DFT results

La4BiAs2Te (P2/m)
functional: HSE12
volume of the unit cell (8 atoms): 256.9 Å³

ordered CdSe0.2Te0.8 (Imm2)
functional: Stillinger-Weber (force field)
unit cell volume (20 atoms): 652.8 Å³

PdTeSe (Cc)
functional: r2SCAN+rVV10
unit cell volume (12 atoms): 270.7 Å³

Ga3PAs2 (P63mc)
functional: DFT-PBEsol
unit cell volume (12 atoms): 261.3 Å³

CdIn2Se3S (R-3m)
functional: r2SCAN+rVV10
conventional cell volume (hexagonal axes, 42 atoms): 1068 Å³

LuS (P63mc)
functional: PBE+D3
volume of the unit cell: 102.3 Å³
number of atoms in the cell: 4

Ba6SbB3S12 (P21/c)
functional: DFT (LDA)
unit-cell volume (Z = 4): 2086 Å³

Ge2OS (R-3)
functional: DFT-HSE06
cell volume V (hexagonal axes, 72 atoms): 1711 Å³